1. Ru-Al-Co compound Ru3AlCo3 [R3m], -2.4% uniaxial strain along [0001]: r²SCAN (remark: not the ground state; doubtful) energy relative to the unstrained structure 8.947 meV per atom, uniaxial normal stress (compression negative) -8.738 GPa
2. potassium copper iridium hydride (K2CuIrH6) [P-3m1], +1% biaxial strain in the (0001) plane: r²SCAN energy relative to the unstrained structure 0.481 meV per atom, average in-plane stress (tensile positive) 0.543 GPa
3. strontium vanadium oxide (Sr3V2O8) [R-3m], -3% biaxial strain in the (10-10) plane: GGA-PBEsol energy relative to the unstrained structure 15.28 meV per atom, average in-plane stress (tensile positive) -6.050 GPa
4. Pd6CoAl2 [Fmmm], +2% biaxial strain in the (001) plane: PET-OMat-S (machine-learned potential) energy relative to the unstrained structure 6.456 meV per atom, average in-plane stress (tensile positive) 3.349 GPa